First-principles data

When FeNaO3 (R-3c, rhombohedral) (on the lattice of NaRuO3) is calculated with r2SCAN (remark: doubtful: the cells may differ in a second way, such as a distortion that only some of them made, so their differences needn't come from the stated change), the maximum site-projected spin moment is 3.029 Bohr magnetons.